{"compound": "Sn4CdMgO6", "space_group": "Pm", "method": "GGA-PBEsol", "conventional cell volume (12 atoms) [Å³]": 208.3}
{"compound": "NiFeZrHf", "space_group": "Amm2", "method": "SevenNet-0 (machine-learned potential)", "unit cell volume [Å³]": 130.6, "number of formula units Z": 2, "volume per atom [Å³]": 16.33}
{"compound": "Ni3Sr4P", "space_group": "Pmm2", "method": "MACE-MPA-0 (machine-learned potential)", "volume of the conventional unit cell [Å³]": 209.3, "number of atoms in the cell": 8}
{"compound": "Sr2Ca2Zn2Bi3As", "space_group": "Cm", "method": "r²SCAN+D3(BJ)-ATM", "conventional cell volume (20 atoms) [Å³]": 583.5}